Computed values

We ran r2SCAN meta-GGA on BaAgHgF6 (space group P1, #1) and found that its cell volume per atom is 17.9 Å³/atom.

We ran r2SCAN+rVV10 on TiCoZnSb2 (space group Pmn21) and found that its density is 7.01 g/cm3, its decomposition energy ΔE_d (compound minus competing phases) is 74 meV atom⁻¹, its cohesion energy is 3.79 eV/atom and its density of states at the Fermi energy is 0.04 per eV per atom.